Task: estimate the r2SCAN with HSE06 band edges result for a vacancy on the aluminum sublattice in YAG (Al₅O₁₂Y₃) [#230] (site 24d at 0.38 0 0.25).
Answer: 0–0 transition energy for electron capture starting from charge state -2 3.25 eV, relaxation energy for electron capture in charge state -2 1.34 eV, average vibrational quantum for electron capture by a centre of charge -2 60 meV, lower-bound Huang-Rhys factor for capture of an electron by the defect with charge -2 22.5, classical NMP barrier (e⁻ capture, initial charge state -2) 0.68 eV and emission peak energy for radiative electron capture in charge state -2 1.91 eV

Task: estimate the r2SCAN with HSE06 band edges result for a vacancy on the antimony sublattice in half-Heusler RhSbZr.
Answer: zero-phonon energy for hole capture at a centre of charge -1 0.81 eV, dFC (hole capture, initial charge state -1) 0.09 eV, emission peak energy for radiative hole capture in charge state -1 0.72 eV and emission FWHM at room temperature for hole capture in charge state -1 0.16 eV

Task: estimate the r2SCAN with HSE06 band edges result for an oxygen interstitial in monoclinic AlBaNbO₅ [#15] (remark: further charges may be stable).
Answer: zero-phonon energy for hole capture at a centre of charge -2 2.66 eV, dFC (hole capture, initial charge state -2) 1.82 eV, emission peak energy for radiative hole capture in charge state -2 0.84 eV and emission FWHM at room temperature for hole capture in charge state -2 0.77 eV

Task: estimate the r2SCAN+rVV10 with HSE06 band edges result for a selenium interstitial in monoclinic GeSSe [#14].
Answer: 0–0 transition energy for electron capture starting from charge state +1 2.12 eV, relaxation energy for electron capture in charge state +1 0.26 eV, average vibrational quantum for electron capture by a centre of charge +1 25 meV, lower-bound Huang-Rhys factor for capture of an electron by the defect with charge +1 10.3, classical NMP barrier (e⁻ capture, initial charge state +1) 3.30 eV and emission peak energy for radiative electron capture in charge state +1 1.86 eV

Q: What does r2SCAN with HSE06 band edges give for a vacancy on the oxygen sublattice in monoclinic Lu₂O₁₁Ti₄ [#15] (site 8f at 0.13 0.2 0.95) (remark: further charges may be stable)?
A: The zero-phonon energy for hole capture at a centre of charge +1 is 3.60 eV, the average phonon energy ⟨ħω⟩ for hole trapping at a defect of charge +1 is 61 meV and the emission peak energy for radiative hole capture in charge state +1 is 2.43 eV.

Q: What does r2SCAN with HSE06 band edges give for lithium at the gallium position in rhombohedral GaInO₄Zn [#160]?
A: The 0–0 transition energy for electron capture starting from charge state -1 is 1.22 eV, the average vibrational quantum for electron capture by a centre of charge -1 is 48 meV and the classical NMP barrier (e⁻ capture, initial charge state -1) is 0.03 eV.

Q: What does r2SCAN+rVV10 with HSE06 band edges give for arsenic at the selenium position in monoclinic P₆Sb₄Se₁₈ [#14] (site 4e at 0.16 0.65 0.11)?
A: The 0–0 transition energy for electron capture starting from charge state 0 is 1.53 eV, the relaxation energy for electron capture in charge state 0 is 0.47 eV, the average vibrational quantum for electron capture by a centre of charge 0 is 19 meV, the lower-bound Huang-Rhys factor for capture of an electron by the defect with charge 0 is 24.6, the classical NMP barrier (e⁻ capture, initial charge state 0) is 0.60 eV and the emission peak energy for radiative electron capture in charge state 0 is 1.06 eV.

Q: What does DD-RSH-CAM give for carbon at the selenium position in 2H-Se₂W (remark: further charges may be stable)?
A: The zero-phonon energy for hole capture at a centre of charge -1 is 0.93 eV, the dFC (hole capture, initial charge state -1) is 0.07 eV, the emission peak energy for radiative hole capture in charge state -1 is 0.86 eV and the emission FWHM at room temperature for hole capture in charge state -1 is 0.14 eV.